Computed values

C12H8Cl6O2 (P-1) | r²SCAN+rVV10 shifted to the HSE06 gap | onset of direct absorption at 1 per μm: 4.51 eV | calculated onset above band gap: 0.07 eV | onset of direct absorption at 10 per μm: 5.12 eV | direct absorption at 589 nm: 0.00 per μm | efficiency of an ideal solar cell 0.5 μm thick by direct absorption: 0.0 %
C₂₆H₂₂Br₂N₂O₂ (P1̄) | r²SCAN+rVV10 shifted to the HSE06 gap | onset of direct absorption at 1 per μm: 2.84 eV | calculated onset above band gap: 0.06 eV | onset of direct absorption at 10 per μm: 3.34 eV | direct absorption at 589 nm: 0.00 per μm | efficiency of an ideal solar cell 0.5 μm thick by direct absorption: 6.1 %
calcium manganese oxide (CaMn₂O₄) (P1̄) | r²SCAN+U shifted to the HSE06 gap | onset of direct absorption at 1 per μm: 3.64 eV | calculated onset above band gap: 0.12 eV | onset of direct absorption at 10 per μm: 4.49 eV | direct absorption at 589 nm: 0.00 per μm | efficiency of an ideal solar cell 0.5 μm thick by direct absorption: 0.7 %
Rb2LaNdS4 (P2/m) | r²SCAN+rVV10 shifted to the HSE06 gap (remark: 4f levels left out) | onset of direct absorption at 1 per μm: 3.56 eV | calculated onset above band gap: 0.28 eV | onset of direct absorption at 10 per μm: 3.73 eV | direct absorption at 589 nm: 0.00 per μm | efficiency of an ideal solar cell 0.5 μm thick by direct absorption: 1.1 %
C₂₀H₄₄N₄NiO₄P₂S₄ (P1̄) | r²SCAN+rVV10 shifted to the HSE06 gap | onset of direct absorption at 1 per μm: 5.02 eV | calculated onset above band gap: 1.17 eV | onset of direct absorption at 10 per μm: 5.07 eV | direct absorption at 589 nm: 0.00 per μm | efficiency of an ideal solar cell 0.5 μm thick by direct absorption: 0.0 %
C₁₃H₁₅CuN₃O₅ (Pc) | r²SCAN+rVV10 shifted to the HSE06 gap | onset of direct absorption at 1 per μm: 3.99 eV | calculated onset above band gap: 0.03 eV | onset of direct absorption at 10 per μm: 5.65 eV | direct absorption at 589 nm: 0.00 per μm | efficiency of an ideal solar cell 0.5 μm thick by direct absorption: 0.0 %
cesium rubidium sodium chloride (CsRbNa₂Cl₄) (P2/m) | r²SCAN+rVV10 shifted to the HSE06 gap | onset of direct absorption at 1 per μm: 6.15 eV | calculated onset above band gap: 0.08 eV | onset of direct absorption at 10 per μm: 6.98 eV | direct absorption at 589 nm: 0.00 per μm | efficiency of an ideal solar cell 0.5 μm thick by direct absorption: 0.0 %
PuB₄O₈ (C2/c) | r²SCAN shifted to the HSE06 gap | onset of direct absorption at 1 per μm: 3.04 eV | calculated onset above band gap: 0.06 eV | onset of direct absorption at 10 per μm: 3.45 eV | direct absorption at 589 nm: 0.00 per μm | efficiency of an ideal solar cell 0.5 μm thick by direct absorption: 4.1 %
beryllium tungsten nitride (Be₃WN₄) (Pmn2₁) | r²SCAN shifted to the HSE06 gap | onset of direct absorption at 1 per μm: 4.55 eV | calculated onset above band gap: 0.43 eV | onset of direct absorption at 10 per μm: 4.83 eV | direct absorption at 589 nm: 0.00 per μm | efficiency of an ideal solar cell 0.5 μm thick by direct absorption: 0.0 %
indium gallium aluminum bromide (InGaAl₂Br₈) (P3̄m1) | r²SCAN+rVV10 shifted to the HSE06 gap | onset of direct absorption at 1 per μm: 3.94 eV | calculated onset above band gap: 0.33 eV | onset of direct absorption at 10 per μm: 4.78 eV | direct absorption at 589 nm: 0.00 per μm | efficiency of an ideal solar cell 0.5 μm thick by direct absorption: 0.1 %
CuCm2(SO4)2(TeO3)2 (P-1) | r²SCAN shifted to the HSE06 gap | onset of direct absorption at 1 per μm: 4.59 eV | calculated onset above band gap: 0.23 eV | onset of direct absorption at 10 per μm: 6.54 eV | direct absorption at 589 nm: 0.00 per μm | efficiency of an ideal solar cell 0.5 μm thick by direct absorption: 0.0 %
C11H17N5O5 (C2) | r²SCAN+rVV10 shifted to the HSE06 gap | onset of direct absorption at 1 per μm: 4.27 eV | calculated onset above band gap: 0.23 eV | onset of direct absorption at 10 per μm: 4.31 eV | direct absorption at 589 nm: 0.00 per μm | efficiency of an ideal solar cell 0.5 μm thick by direct absorption: 0.0 %
Sr₂PrSbO₆ (P2₁/c) | r²SCAN shifted to the HSE06 gap (remark: 4f levels left out) | onset of direct absorption at 1 per μm: 5.99 eV | calculated onset above band gap: 0.51 eV | onset of direct absorption at 10 per μm: 6.31 eV | direct absorption at 589 nm: 0.00 per μm | efficiency of an ideal solar cell 0.5 μm thick by direct absorption: 0.0 %
orthorhombic Sb₂O₃ (Pccn) | r²SCAN shifted to the HSE06 gap | onset of direct absorption at 1 per μm: 3.42 eV | calculated onset above band gap: 0.23 eV | onset of direct absorption at 10 per μm: 4.27 eV | direct absorption at 589 nm: 0.00 per μm | efficiency of an ideal solar cell 0.5 μm thick by direct absorption: 1.9 %
Fr₂CuCr₄O₁₄·2H₂O (P1̄) | r²SCAN+U shifted to the HSE06 gap | onset of direct absorption at 1 per μm: 4.45 eV | calculated onset above band gap: 0.64 eV | onset of direct absorption at 10 per μm: 5.02 eV | direct absorption at 589 nm: 0.00 per μm | efficiency of an ideal solar cell 0.5 μm thick by direct absorption: 0.0 %
Co3(BO3)(PO4) (Cm) | r²SCAN+U shifted to the HSE06 gap | onset of direct absorption at 1 per μm: 4.76 eV | calculated onset above band gap: 0.17 eV | onset of direct absorption at 10 per μm: 5.82 eV | direct absorption at 589 nm: 0.00 per μm | efficiency of an ideal solar cell 0.5 μm thick by direct absorption: 0.0 %
RbAl(SO4)2 (P-3m1) | r²SCAN shifted to the HSE06 gap | onset of direct absorption at 1 per μm: 9.17 eV | calculated onset above band gap: 1.49 eV | onset of direct absorption at 10 per μm: 9.78 eV | direct absorption at 589 nm: 0.00 per μm | efficiency of an ideal solar cell 0.5 μm thick by direct absorption: 0.0 %
Sr(SeH)I (P6₃mc) | r²SCAN+rVV10 shifted to the HSE06 gap | onset of direct absorption at 1 per μm: 4.65 eV | calculated onset above band gap: 0.28 eV | onset of direct absorption at 10 per μm: 5.35 eV | direct absorption at 589 nm: 0.00 per μm | efficiency of an ideal solar cell 0.5 μm thick by direct absorption: 0.0 %
strontium indium tin oxide (SrIn₂SnO₆) (R3̄) | r²SCAN shifted to the HSE06 gap | onset of direct absorption at 1 per μm: 4.35 eV | calculated onset above band gap: 0.44 eV | onset of direct absorption at 10 per μm: 4.84 eV | direct absorption at 589 nm: 0.00 per μm | efficiency of an ideal solar cell 0.5 μm thick by direct absorption: 0.0 %
NH₄Sc(NH₃)F₄ (C2) | r²SCAN+rVV10 shifted to the HSE06 gap | onset of direct absorption at 1 per μm: 7.77 eV | calculated onset above band gap: 0.09 eV | onset of direct absorption at 10 per μm: 8.28 eV | direct absorption at 589 nm: 0.00 per μm | efficiency of an ideal solar cell 0.5 μm thick by direct absorption: 0.0 %
RbGdMo2O8 (P-3m1) | r²SCAN shifted to the HSE06 gap | onset of direct absorption at 1 per μm: 5.56 eV | calculated onset above band gap: 0.05 eV | onset of direct absorption at 10 per μm: 5.77 eV | direct absorption at 589 nm: 0.00 per μm | efficiency of an ideal solar cell 0.5 μm thick by direct absorption: 0.0 %
barium strontium lead sulfide (BaSr₂PbS₄) (Imma) | r²SCAN+rVV10 shifted to the HSE06 gap | onset of direct absorption at 1 per μm: 3.34 eV | calculated onset above band gap: 0.12 eV | onset of direct absorption at 10 per μm: 3.90 eV | direct absorption at 589 nm: 0.00 per μm | efficiency of an ideal solar cell 0.5 μm thick by direct absorption: 2.0 %
C₁₂H₉Cl₄NO (P1̄) | r²SCAN+rVV10 shifted to the HSE06 gap | onset of direct absorption at 1 per μm: 4.47 eV | calculated onset above band gap: 0.00 eV | onset of direct absorption at 10 per μm: 4.53 eV | direct absorption at 589 nm: 0.00 per μm | efficiency of an ideal solar cell 0.5 μm thick by direct absorption: 0.0 %
Pb₂Cd(BO₃)₂ (C2/m) | r²SCAN shifted to the HSE06 gap | onset of direct absorption at 1 per μm: 4.21 eV | calculated onset above band gap: 0.62 eV | onset of direct absorption at 10 per μm: 4.65 eV | direct absorption at 589 nm: 0.00 per μm | efficiency of an ideal solar cell 0.5 μm thick by direct absorption: 0.0 %
Fr₂MnV₂O₆Br₂ (Cmm2) | r²SCAN+U shifted to the HSE06 gap | onset of direct absorption at 1 per μm: 3.23 eV | calculated onset above band gap: 0.03 eV | onset of direct absorption at 10 per μm: 4.56 eV | direct absorption at 589 nm: 0.00 per μm | efficiency of an ideal solar cell 0.5 μm thick by direct absorption: 2.2 %
C₁₀H₁₄O₃ (P2₁) | r²SCAN+rVV10 shifted to the HSE06 gap | onset of direct absorption at 1 per μm: 4.63 eV | calculated onset above band gap: 0.03 eV | onset of direct absorption at 10 per μm: 4.68 eV | direct absorption at 589 nm: 0.00 per μm | efficiency of an ideal solar cell 0.5 μm thick by direct absorption: 0.0 %
cesium potassium titanium fluoride (Cs₂KTiF₆) (Immm) | r²SCAN+U shifted to the HSE06 gap | onset of direct absorption at 1 per μm: 7.45 eV | calculated onset above band gap: 4.19 eV | onset of direct absorption at 10 per μm: 8.25 eV | direct absorption at 589 nm: 0.00 per μm | efficiency of an ideal solar cell 0.5 μm thick by direct absorption: 0.2 %
lanthanum scandium oxide (LaScO₃) (I4/mcm) | r²SCAN shifted to the HSE06 gap | onset of direct absorption at 1 per μm: 5.51 eV | calculated onset above band gap: 0.82 eV | onset of direct absorption at 10 per μm: 5.76 eV | direct absorption at 589 nm: 0.00 per μm | efficiency of an ideal solar cell 0.5 μm thick by direct absorption: 0.0 %
calcium sulfide (CaS) (P6₃/mmc) | r²SCAN shifted to the HSE06 gap | onset of direct absorption at 1 per μm: 4.32 eV | calculated onset above band gap: 0.65 eV | onset of direct absorption at 10 per μm: 4.55 eV | direct absorption at 589 nm: 0.00 per μm | efficiency of an ideal solar cell 0.5 μm thick by direct absorption: 0.0 %
AgAsO₂ (C2) | r²SCAN shifted to the HSE06 gap | onset of direct absorption at 1 per μm: 3.86 eV | calculated onset above band gap: 0.22 eV | onset of direct absorption at 10 per μm: 4.66 eV | direct absorption at 589 nm: 0.00 per μm | efficiency of an ideal solar cell 0.5 μm thick by direct absorption: 0.1 %
strontium iron fluoride (SrFeF₅) (P2₁/c) | r²SCAN+U shifted to the HSE06 gap | onset of direct absorption at 1 per μm: 5.31 eV | calculated onset above band gap: 0.01 eV | onset of direct absorption at 10 per μm: 6.10 eV | direct absorption at 589 nm: 0.00 per μm | efficiency of an ideal solar cell 0.5 μm thick by direct absorption: 0.0 %
Mg₇Si₈O₂₂F₂ (Pnnm) | r²SCAN shifted to the HSE06 gap | onset of direct absorption at 1 per μm: 7.48 eV | calculated onset above band gap: 0.57 eV | onset of direct absorption at 10 per μm: 8.61 eV | direct absorption at 589 nm: 0.00 per μm | efficiency of an ideal solar cell 0.5 μm thick by direct absorption: 0.0 %